Simulation summary

r2SCANh gives SnTi3Po4O16 in C2 a net moment of 0.00 μB/formula unit.